Calculated properties

SCAN predicts that InAl4As4Sb (#160) (ε_biax = -0.5% in the (0001) plane) has a m_h* (harmonic average over directions) of 0.253 m₀.

r²SCAN+rVV10 predicts that MgZnS2 (P3m1) (3 + 3 superlattice) has a m_h* (harmonic average over directions) of 0.636 m₀.

DFT (LDA) predicts that InAl2P2As (#186) has a m_h* (harmonic average over directions) of 0.227 m₀.

DFT-r2SCAN predicts that the barium strontium manganese oxide BaSrMnO4 (#107) (remark: doubtful) has a m_h* (harmonic average over directions) of 1.583 m₀.

mBJ gives wurtzite CdSe a m_h* (harmonic average over directions) of 0.424 m₀. When it is measured, the hole mass is 0.6 m_e.

r²SCAN+D3(BJ) predicts that the ruthenium oxide RuO4 (#15) (under 2 GPa pressure) (remark: doubtful) has a m_h* (harmonic average over directions) of 1.969 m₀.

DFT-r2SCAN predicts that GaAlB3N5 (#160) has a m_h* (harmonic average over directions) of 0.942 m₀.

N12 predicts that the aluminum gallium nitride AlGa3N4 (#38) has a m_h* (harmonic average over directions) of 0.733 m₀.